CeFeSi2 (P-1) / r²SCAN (remark: metallic, and in good metals electrons carry most of the heat) / B/G 1.18 / longitudinal elastic wave velocity (v_l) 5.59 km s⁻¹ / shear wave velocity 3.52 km s⁻¹ / Debye sound velocity v_D 3.88 km s⁻¹ / Debye temperature 448 K / lower limit of lattice thermal conductivity 1.1 W/mK